compound, space group, theory, remark, result
triclinic Re2STe3, No. 2, r²SCAN+D3(BJ), -, unit cell volume 285.9 Å³; number of formula units Z 2
tetragonal NiO (nickel oxide), No. 139, rev-vdW-DF2, doubtful, unit cell volume 36.11 Å³; number of formula units Z 2
α-nitrogen (N), -, PBEsol+D3(BJ), -, volume of the unit cell 185.3 Å³; number of atoms in the cell 8
rutile WO2, P42/mnm, PBE, -, unit cell volume (Z = 2) 66.71 Å³; volume per atom 11.12 Å³
TlPbI3, Cmcm, r²SCAN+rVV10, -, cell volume (20 atoms) 812.4 Å³
tetragonal Cs2S (cesium sulfide), No. 140, r²SCAN+rVV10, -, volume of the conventional unit cell 498.2 Å³; number of atoms in the cell 12
Heusler Ni2MnIn, -, MACE-MPA-0 (machine-learned potential), -, cell volume V (Z = 4) 224.4 Å³
orthorhombic cesium yttrium silver telluride CsYAgTe3, No. 63, optB86b-vdW, -, cell volume V (Z = 4) 836.4 Å³